Simulation summary

| formula | symmetry | method | resistivity times mean free path along worst axis [×10⁻¹⁶ Ω m²] | spin polarisation of current [%] |
|---|---|---|---|---|
| orthorhombic Y5RuSi2 | Pbam | r2SCAN | 39.5 | 21 |